Compound  Space group  Theory  Bulk modulus [GPa]
Co2P2O7 (dicobalt diphosphate)  P-1  r2SCAN+U  141